{"compound": "Co5Ga3", "space_group": "#65", "method": "r2SCAN", "magnetic moment [μB/formula unit]": 6.06}
{"compound": "Ti3Sn", "space_group": "#63", "method": "r2SCAN", "total spin moment [μB per formula unit]": 0.00}
{"compound": "EuBi3", "space_group": "#123", "method": "PBEsol", "magnetic moment per formula unit [μB]": 0.00}
{"compound": "KSc2F7", "space_group": "#65", "method": "r2SCAN", "total magnetic moment [μB/formula unit]": 0.00}